Formula & Space group & Method & Result \\
\hline
Ag$_3$Cr$_3$SeS$_2$Te$_3$ & Cm & DFT-LDA & volume of the unit cell (24 atoms) 489.9 Å³; volume per atom 20.41 Å³ \\
CaGe2 & P-3m1 & r2SCAN meta-GGA & volume of the unit cell (3 atoms) 69.12 Å³ \\
Nb$_2$CGe MAX phase & - & vdW-DF-cx & volume of the unit cell 112.8 Å³; number of formula units Z 2 \\
Cu$_2$Co$_5$Ni & P4/mmm & PET-OMat-S (machine-learned potential) & volume of the unit cell 88.89 Å³; number of formula units Z 1 \\
α-ditantalum carbide & - & DFT (PBEsol) & volume of the unit cell (Z = 1) 40.84 Å³ \\
scandium orthotantalate & C2/c & HSE06 hybrid DFT & volume of the unit cell (Z = 4) 264.0 Å³; volume per atom 11.00 Å³ \\
VMn & Imma & r2SCAN meta-GGA & volume of the unit cell (8 atoms) 93.32 Å³; volume per atom 11.66 Å³ \\
Ga$_3$Al$_5$P$_7$As & R3m & MACE-MPA-0 (machine-learned potential) & volume of the unit cell (hexagonal axes) 1013 Å³; number of atoms in the cell 48; volume per atom 21.11 Å³ \\
Ga2Al2TeS3Se2 & P1 & HSE06 hybrid DFT & volume of the unit cell 252.9 Å³; number of formula units Z 1 \\
LaRu$_2$Sb$_2$ & Fmmm & PET-OMAD-S (machine-learned potential) & volume of the unit cell (Z = 4) 428.4 Å³ \\
GdCuSTe & R-3m & DFT (PBEsol) & volume of the unit cell (hexagonal axes) 553.7 Å³; number of atoms in the cell 24; volume per atom 23.07 Å³ \\
Rb6BiAs & P4/mmm & DFT (PBE) & volume of the unit cell 351.9 Å³; number of formula units Z 1; volume per atom 43.98 Å³ \\
MgCd$_3$HgTe$_5$ & R3m & DFT-LDA & volume of the unit cell (hexagonal axes, 30 atoms) 1006 Å³ \\
beryllium telluride & P-3m1 & rev-vdW-DF2 & volume of the unit cell (Z = 2) 93.71 Å³ \\
BiTe & P-3m1 & PET-OMat-S+D3(BJ) (machine-learned potential) & volume of the unit cell 406.5 Å³; number of atoms in the cell 12 \\
Sc$_2$RuNi & Fm-3m & TPSS & volume of the unit cell 253.6 Å³; number of atoms in the cell 16 \\